{"compound": "BaPbZrNbO6", "space_group": "F-43m", "method": "SevenNet-l3i5 (machine-learned potential)", "unit cell volume (40 atoms) [Å³]": 586.3}
{"compound": "rhombohedral Ni6Se", "space_group": "R-3m, no. 166", "method": "PBEsol", "volume of the unit cell (hexagonal axes, 21 atoms) [Å³]": 231.4}
{"compound": "Cu2MgIn2S5", "space_group": "Cm", "method": "r²SCAN", "volume of the unit cell [Å³]": 430.4, "number of atoms in the cell": 20}
{"compound": "LiAgCdGeS4", "space_group": "I-4", "method": "r²SCAN", "unit cell volume [Å³]": 353.1, "number of atoms in the cell": 16}